We ran r2SCAN+U+rVV10 on Ni(OH)₃·H₂O [Pc] and found that its unit cell volume is 128.8 Å³ and its number of atoms in the cell is 20. When AgSc₆Te₂ [Pnma] is calculated with r2SCAN, the unit cell volume (Z = 4) is 848.5 Å³. When Hf₂InN₂ [P2/m] is calculated with rVV10, the unit cell volume is 169.8 Å³ and the number of formula units Z is 2. When B₂CaO₆Si [R3̄] is calculated with HSE06, the unit cell volume (hexagonal axes) is 283.2 Å³ and the number of formula units Z is 3.